Crystal  Space group  System  Functional  Remark  Result
BaCo2In9  P6/mmm  -  r²SCAN  -  width of hyperbolic range 0.00 eV; mean interband ε2 from 800 to 2500 nm 41
TiCoCu  Cmcm  -  SevenNet-l3i5 (machine-learned potential)  without LO-TO splitting  highest zone-center phonon frequency 280 cm⁻¹
(11-20) Pt2AuCu surface  P63/mmc  5.5 Å thin film  r²SCAN  -  surface energy 1.83 J/m²
Zr11VO24  P1  -  r2SCAN+U and HSE06  signs depend on the cell's orientation  piezoelectric strain coefficient (d11) 1.6 pC/N; piezoelectric strain coefficient (d12) -1.5 pC/N; piezoelectric strain coefficient (d13) 0.2 pC/N; piezoelectric strain coefficient (d14) 0.4 pC/N; piezoelectric strain coefficient (d15) -1.3 pC/N; piezoelectric strain coefficient (d16) -1.6 pC/N
InTiSe2  P-6m2  -  r²SCAN  -  volume 24.0 Å³ per atom
MgAl2GeN4  I-42m  -  SG4  without LO-TO splitting  highest zone-center phonon frequency 717 cm⁻¹
Sr3Lu(BO3)3  R-3  site: Lu2  r2SCAN+U ΔSCF, scaled to measurement  -  energy of Ce³⁺'s 5d-4f emission 2.63 eV
BaSrOI2  C2/m  -  r2SCAN+U, at the ground state's structure  -  estimated depth of Ce³⁺'s 5d level below the conduction band 0.74 eV
ordered Cd0.25Zn0.75O  Pmn21  -  r²SCAN  -  largest longitudinal e 1.35 C/m²; largest longitudinal d 16.1 pC/N; largest shear d 22.4 pC/N; size of hydrostatic d 0.3 pC/N; largest longitudinal g 128 mV m/N; largest thickness coupling k2 9.3 %
MnTi2S6  C2/m  -  r2SCAN+rVV10  -  largest spin moment within a sphere 2.94 μB
Ca2Sc2Sb2P  I4/mmm  -  r2SCAN+rVV10  -  interband ε2 (0.5 eV) 11; interband ε2 (0.75 eV) 6.1; interband ε2 (1 eV) 4.5; interband ε2 (1.25 eV) 5.3; interband ε2 (1.5 eV) 5.9; interband ε2 (2 eV) 9.4
Rb2BaPt2(CN)8  P4/mmm  -  r²SCAN  -  electrons per atom (filled shells, C 2p) 2.6; band centre from the valence band top (filled shells, C 2p) -4.01 eV; electrons per atom (filled shells, N 2p) 3.7; band centre from the valence band top (filled shells, N 2p) -3.21 eV